Computed values

Q: What does rev-vdW-DF2 give for 1T-HfSe2 (P-3m1)?
A: The cell volume V is 74.46 Å³ and the number of atoms in the cell is 3.

Task: estimate the r²SCAN result for intermetallic Pd8Pt2Ag (C2/m).
Answer: cell volume (22 atoms) 334.0 Å³